Calculated properties

Within r2SCAN meta-GGA, BiPd$_4$Ba$_2$As$_3$ (space group P$\bar{4}$m2) is found to have a width of the photon-energy range with hyperbolic dispersion of 0.00 eV and an average imaginary part of the interband relative permittivity (800–2500 nm) of 32.
AuPt$_2$MgO$_6$ (space group Cmmm) was studied in r2SCAN meta-GGA, where its width of the photon-energy range with hyperbolic dispersion equals 0.30 eV and its average imaginary part of the interband relative permittivity (800–2500 nm) equals 1.3.
Within r2SCAN meta-GGA, La3Y (space group I4/mmm) is found to have a width of the photon-energy range with hyperbolic dispersion of 0.00 eV and an average imaginary part of the interband relative permittivity (800–2500 nm) of 52.
Within r2SCAN+rVV10, PdCuTe$_4$ (space group P2/m) is found to have a width of the photon-energy range with hyperbolic dispersion of 0.00 eV and an average imaginary part of the interband relative permittivity (800–2500 nm) of 35.